Calculated properties

Q: What does r²SCAN+rVV10 with HSE06 band edges give for P63/m Nb3Te4(10-10) on Fd-3m Si(100) (remark: this method failed a lab check: a barrier's change between two metals on one substrate)?
A: The electron Schottky barrier is 0.84 eV and the hole Schottky barrier is 0.28 eV.

Task: estimate the r²SCAN with HSE06 band edges result for Er₃Si₅ deposited on AlSb(110) (remark: this method failed a lab check: a barrier's change between two contacts on one III–V crystal; this method failed a lab check: a barrier's change between two nitrides or other such compounds on Si or Ge; 4f levels left out).
Answer: electron Schottky barrier 0.882 eV and hole Schottky barrier 0.689 eV

Q: What does r²SCAN with HSE06 band edges give for CaSi deposited on AlAs(110) (remark: this method failed a lab check: a barrier's change between two contacts on one III–V crystal; this method failed a lab check: a barrier's change between two nitrides or other such compounds on Si or Ge)?
A: The electron Schottky barrier is 0.23 eV and the hole Schottky barrier is 1.76 eV.

Q: What does r²SCAN with HSE06 band edges give for ScGa3 on Ge(110) (remark: this method failed its lab check)?
A: The electron Schottky barrier is 0.44 eV and the hole Schottky barrier is 0.21 eV.

Task: estimate the r²SCAN with HSE06 band edges result for Ag deposited on c-BN(110) (remark: this method failed its lab check).
Answer: electron Schottky barrier 1.86 eV and hole Schottky barrier 3.93 eV

Task: estimate the r²SCAN with HSE06 band edges result for NiAs on Ge(001) (remark: this method failed its lab check).
Answer: electron Schottky barrier 0.53 eV and hole Schottky barrier 0.12 eV

Q: What does r²SCAN with hybrid band edges give for the a-HfO₁.₇₁N₀.₁₉/GaN insulator-semiconductor interface (remark: a learned potential made the glass; this method failed a lab check: barrier for electrons)?
A: The CBM of HfO1.71N0.19 relative to GaN is 1.68 eV.

Q: What does r²SCAN+rVV10 with HSE06 band edges give for P63/mmc Ti2AlC(0001) on F-43m ZnS(110) (remark: this method failed a lab check: a barrier's change between two metals on one substrate)?
A: The electron Schottky barrier is 0.735 eV and the hole Schottky barrier is 2.67 eV.